## MoAs2 in Pa-3
vdW-DF-C09 results
remark: another spin order may be lower
magnetic moment: 2.04 μB per formula unit

## sodium tin phosphide (NaSnP) in P6₃mc
HSEsol results
total magnetic moment per formula unit: 0.00 μB

## RbSrMoF6 in Imma
r2SCAN+U results
total spin moment: 3.00 μB per formula unit

## lithium scandium aluminum oxide (LiScAl₂O₅) in Cmcm
r²SCAN results
total magnetic moment: 0.00 μB/formula unit

## Cu(IO₃)₂ in P2₁/m
r2SCAN+rVV10 results
remark: the magnetic order is undecided
total spin moment: 1.00 μB per formula unit

## rubidium neptunium fluoride (Rb₂NpF₆) in P3̄1m
r²SCAN results
total spin moment: 3.00 μB per formula unit

## Fe-Co-Ga-Bi compound Fe₄Co₂GaBi₂ in Cmcm
r²SCAN results
total magnetic moment per formula unit: 14.93 μB

## copper sulfide (Cu₃S₂) in P4̄2₁m
r²SCAN results
total magnetic moment per formula unit: 0.66 μB

## Eu₂Cu(SO₄)₂(OH)₄ in P2₁/c
r²SCAN results
total magnetic moment: 13.00 μB/formula unit

## MnSeO₄ in Cmcm
GGA-PBE results
remark: other calculations of this phase find no net moment
magnetic moment: 5.00 μB per formula unit

## potassium zinc plutonium chloride (KZnPuCl₆) in P3̄1c
r2SCAN+rVV10 results
total spin moment: 5.00 μB per formula unit

## Fe-Cu-Pd-Ni compound Fe₆Cu₃PdNi₂ in P4/mmm
r²SCAN results
remark: another spin order may be lower
total spin moment: 19.40 μB/formula unit

## rubidium lithium iridium chloride (RbLiIrCl₆) in P312
TASK results
net magnetic moment: 1.00 μB per formula unit

## K2LiScF6 in R-3m
HSE results
total magnetization per formula unit: 0.00 μ_B

## Ru-Pt-Ni-Al compound RuPt₄NiAl₄ in Amm2
HSE results
remark: another spin order may be lower
magnetic moment: 0.75 μB/formula unit

## strontium thorium tantalum oxide (SrThTa₂O₈) in P2
r²SCAN results
total magnetic moment: 0.00 μB per formula unit